r2SCAN run on Cs2CdGeCl6 (#225) finished: cell volume (40 atoms) = 1175 Å³, volume per atom = 29.37 Å³
PBEsol run on HgWO4 (C2/c) finished: cell volume (Z = 4) = 325.2 Å³, volume per atom = 13.55 Å³
r2SCAN run on In2AlSb2As (#44) finished: volume of the conventional unit cell (12 atoms) = 368.2 Å³
PBEsol run on In2PAs (#115) finished: unit cell volume (4 atoms) = 108.8 Å³
PBEsol run on GdCo2 (F-43m) finished: volume of the unit cell (Z = 8) = 346.1 Å³
PBE run on Mg6As2BiSb (#39) finished: unit-cell volume = 1093 Å³, number of formula units Z = 4
PBEsol run on MnP-type nickel monosilicide (#62) finished: cell volume = 94.40 Å³, number of formula units Z = 4
MACE-MPA-0 (machine-learned potential) run on TaWN2 (#44) finished: cell volume V (8 atoms) = 83.17 Å³